First-principles data

r2SCAN gives Ba2PN3 in P-1, #2 (at 600 kelvin) a cubic forces at classical thermal displacements percent of harmonic of 22, a four phonon percent of heat carrying phonons scattering of 20 and a tunnelling percent of conductivity of 28.
r2SCAN gives Y2MgPtO6 in R3 a nearest neighbours (Mg–O) of 2.02 Å, a nearest neighbours (Pt–O) of 2.02 Å and a nearest neighbours (Y–O) of 2.23 Å.
r2SCAN predicts that Ba3IrN3 in P63/m, #176 has a mean Bader basin volume (Ba) of 28.3 Å³, a mean Bader basin volume (Ir) of 22.0 Å³ and a mean Bader basin volume (N) of 16.4 Å³.
r2SCAN+rVV10 gives Pm-3m KMgF3(100) on I4/mcm Ba3TiS5(001) a work of separation of 0.609 J/m², a shortest distance across of 2.38 Å and an interface dipole of -0.415 eV.